Simulation summary

formula, symmetry, theory, reflectance at 450 nm [%], reflectance at 550 nm [%], reflectance at 633 nm [%], reflectance at 650 nm [%]
trigonal Ga2Mo3VC2, P3m1, r2SCAN, 46, 46, 46, 48
tetragonal PtIr3Sr2Sb4, P-4m2, r2SCAN, 40, 43, 51, 53
BaPdZn2, R3m, r2SCAN, 46, 62, 64, 64
orthorhombic Zn3Ca, Pnma, r2SCAN, 62, 60, 64, 65